Computed values

Sn2Cu2CeLa [No. 164], 1/1 superlattice / PBEsol / largest on-site spin moment 0.621 μB
ScTiAl2O6 [R3] / optB86b-vdW / largest on-site spin moment 0.843 μB
TiHfMn2O6 [No. 146] / PBEsol / largest on-site spin moment 4.509 μB
NiMnO2 [No. 156] / PBE / largest on-site spin moment 4.317 μB